Task: estimate the r2SCAN+rVV10 result for amorphous Si oxynitride with 11% N (remark: a learned potential made the glass; the cells have voids).
Answer: Cahill-Pohl minimum thermal conductivity at 300 K 1.1 W/(m K), Cahill-Pohl minimum thermal conductivity at high temperature 1.3 W/(m K), longitudinal speed of sound 6.46 km/s and transverse speed of sound 3.80 km/s

Q: What does r2SCAN+rVV10 give for amorphous Si95Zn5 oxide (remark: a learned potential made the glass)?
A: The Cahill-Pohl minimum thermal conductivity at 300 K is 0.99 W/(m K), the Cahill-Pohl minimum thermal conductivity at high temperature is 1.1 W/(m K), the longitudinal speed of sound is 5.51 km/s and the transverse speed of sound is 3.35 km/s.

Task: estimate the r2SCAN+rVV10 result for melt-quenched amorphous H30B29N21Si20 (1.978 g/cc) (remark: a learned potential made the glass).
Answer: Cahill-Pohl minimum thermal conductivity at 300 K 1.5 W/(m K), Cahill-Pohl minimum thermal conductivity at high temperature 2.0 W/(m K), longitudinal speed of sound 7.79 km/s and transverse speed of sound 4.43 km/s

Q: What does r2SCAN+rVV10 give for melt-quenched amorphous As5Te58S37 (at.%) (remark: a learned potential made the glass; its conductivities tend to be high)?
A: The Cahill-Pohl minimum thermal conductivity at 300 K is 0.24 W/(m K), the Cahill-Pohl minimum thermal conductivity at high temperature is 0.25 W/(m K), the longitudinal speed of sound is 2.18 km/s and the transverse speed of sound is 1.16 km/s.

Q: What does r2SCAN+rVV10 give for melt-quenched amorphous (SiO2)0.72(BaO)0.28 (remark: a learned potential made the glass)?
A: The Cahill-Pohl minimum thermal conductivity at 300 K is 0.81 W/(m K), the Cahill-Pohl minimum thermal conductivity at high temperature is 0.89 W/(m K), the longitudinal speed of sound is 4.62 km/s and the transverse speed of sound is 2.57 km/s.

Task: estimate the r2SCAN+rVV10 result for amorphous Ge19As17Se64 (remark: a learned potential made the glass; its conductivities tend to be high).
Answer: Cahill-Pohl minimum thermal conductivity at 300 K 0.24 W/(m K), Cahill-Pohl minimum thermal conductivity at high temperature 0.24 W/(m K), longitudinal speed of sound 2.09 km/s and transverse speed of sound 1.10 km/s

Q: What does r2SCAN+rVV10 give for melt-quenched amorphous Hf0.62Zr0.38O0.858N0.761 (remark: a learned potential made the glass)?
A: The Cahill-Pohl minimum thermal conductivity at 300 K is 0.95 W/(m K), the Cahill-Pohl minimum thermal conductivity at high temperature is 1.1 W/(m K), the longitudinal speed of sound is 5.20 km/s and the transverse speed of sound is 2.70 km/s.

Task: estimate the r2SCAN+rVV10 result for melt-quenched amorphous (SnO2)0.74(ZnO)0.26 (remark: a learned potential made the glass).
Answer: Cahill-Pohl minimum thermal conductivity at 300 K 0.98 W/(m K), Cahill-Pohl minimum thermal conductivity at high temperature 1.1 W/(m K), longitudinal speed of sound 5.36 km/s and transverse speed of sound 2.73 km/s

Task: estimate the r2SCAN+rVV10 result for melt-quenched amorphous Ge34As26Te40 (at.%) (remark: a learned potential made the glass; its conductivities tend to be high).
Answer: Cahill-Pohl minimum thermal conductivity at 300 K 0.30 W/(m K), Cahill-Pohl minimum thermal conductivity at high temperature 0.31 W/(m K), longitudinal speed of sound 2.55 km/s and transverse speed of sound 1.41 km/s

Q: What does r2SCAN+rVV10 give for melt-quenched amorphous (HfO2)0.533(Y2O3)0.212(TiO2)0.255 (remark: a learned potential made the glass)?
A: The Cahill-Pohl minimum thermal conductivity at 300 K is 0.97 W/(m K), the Cahill-Pohl minimum thermal conductivity at high temperature is 1.1 W/(m K), the longitudinal speed of sound is 5.19 km/s and the transverse speed of sound is 2.70 km/s.

Task: estimate the r2SCAN+rVV10 result for melt-quenched amorphous (B2O3)0.504(SiO2)0.496 (remark: a learned potential made the glass).
Answer: Cahill-Pohl minimum thermal conductivity at 300 K 0.79 W/(m K), Cahill-Pohl minimum thermal conductivity at high temperature 0.84 W/(m K), longitudinal speed of sound 4.05 km/s and transverse speed of sound 2.41 km/s

Q: What does r2SCAN+rVV10 give for amorphous Ta50La30Nb11Ti9 oxide (remark: a learned potential made the glass)?
A: The Cahill-Pohl minimum thermal conductivity at 300 K is 0.78 W/(m K), the Cahill-Pohl minimum thermal conductivity at high temperature is 0.84 W/(m K), the longitudinal speed of sound is 4.33 km/s and the transverse speed of sound is 2.27 km/s.